Computed values

With r2SCAN+U, we obtain for CoO6PtSr3 in No. 15 a field gradient Vzz (Co) of -5.84 ×10²¹ V/m², a field gradient's asymmetry (Co) of 0.01, a quadrupole coupling size (Co) of 59.3 MHz and a highest NQR line (Co) of 12.7 MHz. Calculations on CdCl4Sn in No. 10 with r2SCAN+rVV10 yield a field gradient Vzz (Cd) of 2.40 ×10²¹ V/m², a field gradient's asymmetry (Cd) of 0.60, a field gradient Vzz (Sn) of 3.64 ×10²¹ V/m² and a field gradient's asymmetry (Sn) of 0.75. With DFT (r2SCAN), we obtain for AgCaLaS3 in No. 62 a field gradient Vzz (Ag) of 1.09 ×10²¹ V/m², a field gradient's asymmetry (Ag) of 0.69, a field gradient Vzz (Ca) of 1.68 ×10²¹ V/m², a field gradient's asymmetry (Ca) of 0.55, a quadrupole coupling size (Ca) of 1.65 MHz and a highest NQR line (Ca) of 0.343 MHz. Calculations on AgAs2Pr in No. 62 with DFT (r2SCAN) yield a field gradient Vzz (Ag) of 0.19 ×10²¹ V/m² and a field gradient's asymmetry (Ag) of 0.24. Calculations on SSeTi in No. 160 with r2SCAN+rVV10 yield a field gradient Vzz (S) of -0.48 ×10²¹ V/m², a field gradient's asymmetry (S) of 0.00, a quadrupole coupling size (S) of 0.811 MHz and a highest NQR line (S) of 0.406 MHz. Calculations on NbIr2Te6 in C2/m with r2SCAN+rVV10 yield a field gradient Vzz (Nb) of -6.73 ×10²¹ V/m², a field gradient's asymmetry (Nb) of 0.80, a quadrupole coupling size (Nb) of 52.1 MHz and a highest NQR line (Nb) of 8.21 MHz. With DFT (r2SCAN), we obtain for dolomite-type barium titanium borate a field gradient Vzz (Ba) of 3.35 ×10²¹ V/m², a field gradient's asymmetry (Ba) of 0.00, a quadrupole coupling size (Ba) of 19.1 MHz, a highest NQR line (Ba) of 9.57 MHz, a field gradient Vzz (Ti) of 0.75 ×10²¹ V/m² and a field gradient's asymmetry (Ti) of 0.00. Calculations on GaNb2Pd8 in No. 71 with DFT (r2SCAN) yield a field gradient Vzz (Nb) of -5.40 ×10²¹ V/m², a field gradient's asymmetry (Nb) of 0.54, a quadrupole coupling size (Nb) of 41.8 MHz, a highest NQR line (Nb) of 6.81 MHz, a field gradient Vzz (Ga) of 5.32 ×10²¹ V/m² and a field gradient's asymmetry (Ga) of 0.86. With r2SCAN+U, we obtain for CoFe3O24P6V2 in No. 1 a field gradient Vzz (Co) of -17.2 ×10²¹ V/m², a field gradient's asymmetry (Co) of 0.85, a quadrupole coupling size (Co) of 174 MHz and a highest NQR line (Co) of 34.5 MHz. With DFT (r2SCAN), we obtain for HfTiAuN in Cmcm a field gradient Vzz (Ti) of 0.91 ×10²¹ V/m² and a field gradient's asymmetry (Ti) of 0.03. Calculations on C3H5ClCu2N4S in No. 15 with r2SCAN+rVV10 yield a field gradient Vzz (S) of -22.2 ×10²¹ V/m², a field gradient's asymmetry (S) of 0.77, a quadrupole coupling size (S) of 37.3 MHz, a highest NQR line (S) of 20.4 MHz, a field gradient Vzz (Cl) of 3.08 ×10²¹ V/m² and a field gradient's asymmetry (Cl) of 0.88. With r2SCAN+rVV10, we obtain for Ag3Bi4MgSr2 in No. 115 a field gradient Vzz (Sr) of 1.29 ×10²¹ V/m², a field gradient's asymmetry (Sr) of 0.03, a quadrupole coupling size (Sr) of 9.52 MHz, a highest NQR line (Sr) of 1.59 MHz, a field gradient Vzz (Mg) of -0.39 ×10²¹ V/m² and a field gradient's asymmetry (Mg) of 0.00. With DFT (r2SCAN), we obtain for IrO6Rb4 in No. 167 a field gradient Vzz (O) of -7.16 ×10²¹ V/m², a field gradient's asymmetry (O) of 0.64, a quadrupole coupling size (O) of 4.43 MHz and a highest NQR line (O) of 1.24 MHz. With DFT (r2SCAN), we obtain for ordered BaPt3Sn0.5Ge0.5 in No. 12 a field gradient Vzz (Ba) of 3.50 ×10²¹ V/m², a field gradient's asymmetry (Ba) of 0.43, a quadrupole coupling size (Ba) of 20.0 MHz, a highest NQR line (Ba) of 10.3 MHz, a field gradient Vzz (Sn) of -16.5 ×10²¹ V/m² and a field gradient's asymmetry (Sn) of 0.01. With DFT (r2SCAN), we obtain for Pd2PtGa in Fmmm a field gradient Vzz (Ga) of -5.26 ×10²¹ V/m², a field gradient's asymmetry (Ga) of 0.01, a quadrupole coupling size (Ga) of 21.8 MHz and a highest NQR line (Ga) of 10.9 MHz. Calculations on Na2Co(SO4)2·4H2O in No. 14 with r2SCAN+U yield a field gradient Vzz (Na) of -0.68 ×10²¹ V/m², a field gradient's asymmetry (Na) of 0.35, a quadrupole coupling size (Na) of 1.71 MHz, a highest NQR line (Na) of 0.871 MHz, a field gradient Vzz (Co) of 10.2 ×10²¹ V/m² and a field gradient's asymmetry (Co) of 0.87.